First-principles data

According to r2SCAN+U, YCr(PO4)2 (space group P-3m1) has a mean electron effective mass of 6.90 m_e.

According to r²SCAN, LiTl2InF6 (space group Fm-3m) has a mean electron effective mass of 0.59 m_e.

According to r²SCAN, RbCuMnTe2 (space group I-4m2) has a mean electron effective mass of 1.16 m_e.

According to MGGAC, MgSiAsP (space group P1) (P1 ordering, 58% unlike pairs) has a mean electron effective mass of 0.35 m_e.

At the r2SCAN+rVV10 level, Zn(IO3)(OH) (space group Cc) shows a mean electron effective mass of 1.70 m_e.

According to r²SCAN, Na4P4O12·4H2O (space group P-1) has a mean electron effective mass of 0.55 m_e.

According to TASK, RuO4 (space group C2/c) has a mean electron effective mass of 2.99 m_e.

At the LDA level, Sc2BiSb5S12 (space group P1) (remark: doubtful) shows a mean electron effective mass of 0.57 m_e.